Computed values

Crystal; Symmetry; Method; Result
Ba₃CdO₉Ta₂; No. 164; r2SCANh; "unit-cell volume 216.9 Å³; number of atoms in the cell 15"
FeSTe; No. 31; AM05; "unit cell volume (Z = 2) 100.9 Å³; volume per atom 16.82 Å³"
O₄Se₂TeZn₃; No. 4; r2SCAN+rVV10; "conventional cell volume 1359 Å³; number of formula units Z 8"
CuO₂; No. 61; r2SCAN+U+rVV10; "unit-cell volume 115.3 Å³; number of atoms in the cell 12"
Ta4AlW5; P4/mmm; hybrid DFT (HSE06); unit cell volume (10 atoms) 164.9 Å³
Mn5Ru; Amm2; DFT (r2SCAN); unit cell volume (12 atoms) 131.8 Å³
IrRh5Al8; P2/m; DFT (PBEsol); "unit-cell volume (Z = 1) 205.2 Å³; volume per atom 14.66 Å³"
Cu₂Sc; No. 139; DFT (PBEsol); "conventional cell volume 87.10 Å³; number of formula units Z 2"
IrOS; No. 65; MACE-MPA-0 (machine-learned potential); "volume of the conventional unit cell 171.2 Å³; number of formula units Z 4"
Cu₄GeS₆Ti; No. 8; DFT (PBEsol); volume of the unit cell (Z = 2) 431.5 Å³
AlGeW; No. 107; PBEsol+SOC; unit cell volume (Z = 2) 89.37 Å³
Ca₃P₂; No. 167; DFT (r2SCAN); unit cell volume (hexagonal axes, Z = 6) 870.0 Å³
CrF₄; No. 92; DFT (r2SCAN); "conventional cell volume 236.8 Å³; number of formula units Z 4"
BaCaFeN2; C2/m; DFT (r2SCAN); "cell volume V 393.4 Å³; number of atoms in the cell 20"
AcO₄V; No. 14; r2SCAN+U; "unit cell volume 358.6 Å³; number of atoms in the cell 24"
Mg4GeSiO8; P3m1; rigid-ion Morse (force field); "unit-cell volume 155.3 Å³; number of atoms in the cell 14; volume per atom 11.10 Å³"